Simulation summary

r2SCAN meta-GGA run on Fr2AmB2O7 in C2/c, #15 finished: zz component of the Fr electric-field-gradient tensor in its principal axis system = -20.0 ×10²¹ V/m², Fr-site field-gradient asymmetry parameter = 0.99, zz component of the B electric-field-gradient tensor in its principal axis system = 2.46 ×10²¹ V/m², B-site field-gradient asymmetry parameter = 0.46, modulus of the boron nuclear quadrupole coupling e²Qq/h = 2.42 MHz, highest B NQR frequency = 1.25 MHz
r2SCAN meta-GGA run on Fe2Rh5Ir2 in P-1, #2 finished: zz component of the Fe electric-field-gradient tensor in its principal axis system = 1.21 ×10²¹ V/m²
r2SCAN meta-GGA run on KSb2O4H2Te2 in R-3, #148 finished: zz component of the K electric-field-gradient tensor in its principal axis system = 2.69 ×10²¹ V/m², K-site field-gradient asymmetry parameter = 0.73, modulus of the potassium nuclear quadrupole coupling e²Qq/h = 3.92 MHz, highest K NQR frequency = 2.12 MHz
r2SCAN meta-GGA run on TiNi3Zn2 in P-3m1, #164 finished: zz component of the Ti electric-field-gradient tensor in its principal axis system = 0.12 ×10²¹ V/m², Ti-site field-gradient asymmetry parameter = 0.00, modulus of the titanium nuclear quadrupole coupling e²Qq/h = 0.737 MHz, highest Ti NQR frequency = 0.158 MHz
r2SCAN meta-GGA run on Y4IrAl12 in Im-3m, #229 finished: zz component of the Y electric-field-gradient tensor in its principal axis system = 4.02 ×10²¹ V/m², Y-site field-gradient asymmetry parameter = 0.00, zz component of the Ir electric-field-gradient tensor in its principal axis system = 0.00 ×10²¹ V/m²
r2SCAN meta-GGA run on PdPt3In4 in R3, #146 finished: zz component of the Pd electric-field-gradient tensor in its principal axis system = 0.93 ×10²¹ V/m², Pd-site field-gradient asymmetry parameter = 0.00, modulus of the palladium nuclear quadrupole coupling e²Qq/h = 14.8 MHz, highest Pd NQR frequency = 4.43 MHz
r2SCAN+rVV10 run on EuRe2O8 in P-3m1, #164 finished: zz component of the Eu electric-field-gradient tensor in its principal axis system = 10.2 ×10²¹ V/m², Eu-site field-gradient asymmetry parameter = 0.00, modulus of the europium nuclear quadrupole coupling e²Qq/h = 222 MHz, highest Eu NQR frequency = 66.7 MHz, zz component of the Re electric-field-gradient tensor in its principal axis system = 12.7 ×10²¹ V/m², Re-site field-gradient asymmetry parameter = 0.00
r2SCAN meta-GGA run on La2Rh2Ge in C2/c, #15 finished: zz component of the La electric-field-gradient tensor in its principal axis system = -10.9 ×10²¹ V/m², La-site field-gradient asymmetry parameter = 0.99, modulus of the lanthanum nuclear quadrupole coupling e²Qq/h = 54.1 MHz, highest La NQR frequency = 10.4 MHz, zz component of the Rh electric-field-gradient tensor in its principal axis system = 16.2 ×10²¹ V/m², Rh-site field-gradient asymmetry parameter = 0.40
r2SCAN meta-GGA run on Y2VB6 in P6/mmm, #191 finished: zz component of the B electric-field-gradient tensor in its principal axis system = -1.04 ×10²¹ V/m², B-site field-gradient asymmetry parameter = 0.18, modulus of the boron nuclear quadrupole coupling e²Qq/h = 1.02 MHz, highest B NQR frequency = 0.512 MHz
r2SCAN meta-GGA run on BaCu6Si2 in P4/mmm finished: zz component of the Ba electric-field-gradient tensor in its principal axis system = -5.98 ×10²¹ V/m², Ba-site field-gradient asymmetry parameter = 0.00, modulus of the barium nuclear quadrupole coupling e²Qq/h = 34.1 MHz, highest Ba NQR frequency = 17.1 MHz, zz component of the Si electric-field-gradient tensor in its principal axis system = 1.06 ×10²¹ V/m², Si-site field-gradient asymmetry parameter = 0.00
r2SCAN meta-GGA run on Ce2N2Se in P-3m1, #164 finished: zz component of the Ce electric-field-gradient tensor in its principal axis system = 0.76 ×10²¹ V/m², Ce-site field-gradient asymmetry parameter = 0.00, zz component of the N electric-field-gradient tensor in its principal axis system = -0.43 ×10²¹ V/m², N-site field-gradient asymmetry parameter = 0.00, modulus of the nitrogen nuclear quadrupole coupling e²Qq/h = 0.213 MHz, highest N NQR frequency = 0.160 MHz
r2SCAN meta-GGA run on MgPd5P2 in Immm finished: zz component of the Mg electric-field-gradient tensor in its principal axis system = 1.37 ×10²¹ V/m², Mg-site field-gradient asymmetry parameter = 0.68, modulus of the magnesium nuclear quadrupole coupling e²Qq/h = 6.57 MHz, highest Mg NQR frequency = 1.83 MHz, zz component of the P electric-field-gradient tensor in its principal axis system = -5.43 ×10²¹ V/m², P-site field-gradient asymmetry parameter = 0.71
r2SCAN meta-GGA run on Pd4Pt3Zn2 in C2/m, #12 finished: zz component of the Zn electric-field-gradient tensor in its principal axis system = -1.59 ×10²¹ V/m², Zn-site field-gradient asymmetry parameter = 0.67, modulus of the zinc nuclear quadrupole coupling e²Qq/h = 4.69 MHz, highest Zn NQR frequency = 1.31 MHz
r2SCAN+rVV10 run on Sr2NiIrGe2 in Ibam, #72 finished: zz component of the Sr electric-field-gradient tensor in its principal axis system = -3.98 ×10²¹ V/m², Sr-site field-gradient asymmetry parameter = 0.21, modulus of the strontium nuclear quadrupole coupling e²Qq/h = 29.3 MHz, highest Sr NQR frequency = 4.87 MHz, zz component of the Ni electric-field-gradient tensor in its principal axis system = -2.08 ×10²¹ V/m², Ni-site field-gradient asymmetry parameter = 0.29
r2SCAN meta-GGA run on KMgGaF6 in Imma, #74 finished: zz component of the K electric-field-gradient tensor in its principal axis system = -0.87 ×10²¹ V/m², K-site field-gradient asymmetry parameter = 0.43, modulus of the potassium nuclear quadrupole coupling e²Qq/h = 1.27 MHz, highest K NQR frequency = 0.655 MHz, zz component of the Mg electric-field-gradient tensor in its principal axis system = -1.43 ×10²¹ V/m², Mg-site field-gradient asymmetry parameter = 0.22
r2SCAN meta-GGA run on TlAs3O8 in P-3, #147 finished: zz component of the Tl electric-field-gradient tensor in its principal axis system = 8.54 ×10²¹ V/m², Tl-site field-gradient asymmetry parameter = 0.00